When La2CoZnC (P4/mmm) is calculated with r2SCAN, the E above hull is 19 meV/atom, the cohesive energy per atom is 4.58 eV/atom, the total DOS at the Fermi energy is 0.62 per eV per atom, the bare electronic specific heat coefficient γ is 7.25 mJ/(mol K²) and the ρ is 6.49 g/cc. We ran r2SCAN on Y2Pt4CuP3 (P-4m2) and found that its E above hull is 142 meV/atom, its cohesive energy per atom is 5.47 eV/atom, its total DOS at the Fermi energy is 0.44 per eV per atom, its bare electronic specific heat coefficient γ is 10.4 mJ/(mol K²), its ρ is 10.95 g/cc and its DFT+SOC formation energy is -0.951 eV/atom. When Ti4ZnGaN2 (P-6m2) is calculated with r2SCAN, the E above hull is 17 meV/atom, the cohesive energy per atom is 5.31 eV/atom, the total DOS at the Fermi energy is 0.42 per eV per atom, the bare electronic specific heat coefficient γ is 7.92 mJ/(mol K²) and the ρ is 5.69 g/cc. We ran r2SCAN on Na2AlOsO6 (Fm-3m) and found that its E above hull is 37 meV/atom, its cohesive energy per atom is 4.99 eV/atom, its total DOS at the Fermi energy is 0.27 per eV per atom, its bare electronic specific heat coefficient γ is 6.3 mJ/(mol K²), its ρ is 5.71 g/cc and its DFT+SOC formation energy is -1.902 eV/atom. We ran r2SCAN on Sc4Ga2O (I4/mmm) and found that its E above hull is 41 meV/atom, its cohesive energy per atom is 4.86 eV/atom, its total DOS at the Fermi energy is 0.21 per eV per atom, its bare electronic specific heat coefficient γ is 3.50 mJ/(mol K²) and its ρ is 4.31 g/cc. We ran r2SCAN on CaPt2Zn9 (I4_1/amd) and found that its E above hull is 10 meV/atom, its cohesive energy per atom is 2.64 eV/atom, its total DOS at the Fermi energy is 0.49 per eV per atom, its bare electronic specific heat coefficient γ is 13.9 mJ/(mol K²), its ρ is 8.88 g/cc and its DFT+SOC formation energy is -0.408 eV/atom. When Ni14PdCu (Amm2) is calculated with r2SCAN, the E above hull is 58 meV/atom, the cohesive energy per atom is 4.53 eV/atom, the total DOS at the Fermi energy is 1.13 per eV per atom, the bare electronic specific heat coefficient γ is 42.6 mJ/(mol K²) and the ρ is 9.40 g/cc. We ran r2SCAN on AcPdGa (P-6m2) and found that its E above hull is 0.0 meV/atom, its cohesive energy per atom is 4.33 eV/atom, its total DOS at the Fermi energy is 0.67 per eV per atom, its bare electronic specific heat coefficient γ is 4.77 mJ/(mol K²), its ρ is 8.93 g/cc and its DFT+SOC formation energy is -0.843 eV/atom. When EuNi2 (Fd-3m) is calculated with r2SCAN, the E above hull is 0.0 meV/atom, the cohesive energy per atom is 3.98 eV/atom, the total DOS at the Fermi energy is 1.25 per eV per atom, the bare electronic specific heat coefficient γ is 8.85 mJ/(mol K²) and the ρ is 9.52 g/cc. We ran r2SCAN on Sc5MoN6 (C2/m) and found that its E above hull is 4 meV/atom, its cohesive energy per atom is 6.45 eV/atom, its total DOS at the Fermi energy is 0.12 per eV per atom, its bare electronic specific heat coefficient γ is 3.5 mJ/(mol K²) and its ρ is 5.06 g/cc. We ran r2SCAN+rVV10 on La8Sb5Te (I-4) and found that its E above hull is 29 meV/atom, its cohesive energy per atom is 4.97 eV/atom, its total DOS at the Fermi energy is 1.06 per eV per atom, its bare electronic specific heat coefficient γ is 35.0 mJ/(mol K²), its ρ is 6.81 g/cc and its DFT+SOC formation energy is -1.377 eV/atom. We ran r2SCAN on Co3ZnIn2 (P4/mmm) and found that its E above hull is 190 meV/atom, its cohesive energy per atom is 3.25 eV/atom, its total DOS at the Fermi energy is 0.34 per eV per atom, its bare electronic specific heat coefficient γ is 4.74 mJ/(mol K²) and its ρ is 9.16 g/cc.